First-principles data

Q: What does r²SCAN give for the (100) surface of BaCa5 in C2/m (film 9.8 angstroms in thickness)?
A: The mean density of states in a window of roughly ±0.2 eV centred on E_F is 1.540 states/eV per atom.